With r2SCAN+SOC, we obtain for In substituting for Sb in Ba6PtSb2 in P31m (1 in 6) a density of states within about 0.4 eV of the Fermi level of 0.801 states/eV per atom.
Calculations on SrTiF6 in R-3m, #166 (biaxially strained by -2.25% in the (0001) plane) with LDA yield a mean electronic relative permittivity of 2.745, a long-wavelength refractive index (mean over directions) of 1.657 and a birefringence (extraordinary less ordinary index) of 0.042.
With r2SCAN+rVV10 shifted to the HSE06 gap, we obtain for Na2Ag2ThTe4 in C2/m a refractive index at long wavelengths of 2.84, an electronic permittivity of 8.09, a refractive index at 589 nm of 3.49, a birefringence at long wavelengths of 0.073, a birefringence at 589 nm of 0.470 and an onset of direct absorption at 1 per μm of 1.80 eV.
Calculations on Ca2Pd5Zn4 in Fmmm, #69 with r²SCAN yield a shear modulus of 32.0 GPa, a Young's modulus of 85.6 GPa, a Poisson ratio of 0.34, a density of 7.09 g/cm³, a hydrostatic bulk modulus of 86.5 GPa and a universal anisotropy index of 0.26.